Computed values

We ran PET-OMat-S (machine-learned potential) on Cu2AlGaTe4 (space group Pc) and found that its volume of the conventional unit cell is 449.4 Å³ and its number of formula units Z is 2.
When 2H delafossite copper aluminum oxide is calculated with rigid-ion Morse (force field), the volume of the unit cell is 78.72 Å³ and the number of atoms in the cell is 8.
We ran r2SCAN on CaFeAs2 (space group P2_1/m) and found that its unit-cell volume is 161.2 Å³ and its number of atoms in the cell is 8.
When CeCrTaO6 (space group Cm) is calculated with PBE, the cell volume V (18 atoms) is 238.7 Å³ and the volume per atom is 13.26 Å³.
We ran PBEsol on WC-type tantalum carbide and found that its unit-cell volume is 22.68 Å³, its number of atoms in the cell is 2 and its volume per atom is 11.34 Å³.
We ran r2SCAN on Tm3As2S (space group Immm) and found that its cell volume V is 266.4 Å³, its number of atoms in the cell is 12 and its volume per atom is 22.20 Å³.
We ran r2SCAN on TaTi3Ge2Si6 (space group C2) and found that its cell volume (24 atoms) is 347.9 Å³.
We ran vdW-DF3-opt2 on Ni3Sn4 (space group C2/m) and found that its cell volume is 251.2 Å³ and its number of formula units Z is 2.